DFT results

We ran rigid-ion Morse (force field) on ilmenite-type ZnSiO3 and found that its cell volume (hexagonal axes, Z = 6) is 272.1 Å³.
We ran r2SCAN+U on Li4FeF7 [F-43m] and found that its unit cell volume is 566.9 Å³, its number of atoms in the cell is 48 and its volume per atom is 11.81 Å³.
We ran WC on B2 TiRu [Pm-3m] and found that its unit cell volume (2 atoms) is 28.57 Å³.
When Ba2SrSn3O9 [Cmmm] is calculated with MACE-MPA-0+D3(BJ) (machine-learned potential), the cell volume V (30 atoms) is 423.4 Å³.
When MoSi3C4 [P3m1] is calculated with optB88-vdW, the unit cell volume (8 atoms) is 89.02 Å³.
When orthorhombic SrHfO3 [Pnma] is calculated with GGA-PBEsol, the unit-cell volume (Z = 4) is 269.5 Å³.
When Nd2BiSb [R-3m] is calculated with r2SCAN+rVV10, the unit-cell volume (hexagonal axes) is 398.2 Å³ and the number of atoms in the cell is 12.
When Li2Zn2Mo2O9 [P-3c1] is calculated with HSE, the cell volume V is 312.0 Å³ and the number of formula units Z is 2.
When GeSi2 [C2/m] is calculated with GGA-PBEsol, the unit cell volume (Z = 4) is 251.8 Å³ and the volume per atom is 20.99 Å³.
We ran r²SCAN on LaS2 [Pnma] and found that its volume of the unit cell (24 atoms) is 559.7 Å³ and its volume per atom is 23.32 Å³.
When TiO2 [P42/nmc] is calculated with MACE-MPA-0+D3(BJ) (machine-learned potential), the unit-cell volume (6 atoms) is 59.91 Å³ and the volume per atom is 9.985 Å³.
When ordered Ge0.5Sn0.5O [P4mm] is calculated with r²SCAN, the volume of the unit cell (4 atoms) is 63.73 Å³.
When chalcopyrite ZnGeP2 [I-42d] is calculated with vdW-DF2, the unit-cell volume (16 atoms) is 354.4 Å³.
When InGaAsSb [P-4m2] is calculated with SOGGA11-X, the unit cell volume is 231.5 Å³ and the number of formula units Z is 2.
When Zr2Te [C2/m] is calculated with PET-OMat-S (machine-learned potential), the volume of the conventional unit cell (Z = 8) is 602.6 Å³.
We ran GGA-PBE on Tl2O [R-3m] and found that its conventional cell volume (hexagonal axes, Z = 6) is 455.0 Å³ and its volume per atom is 25.28 Å³.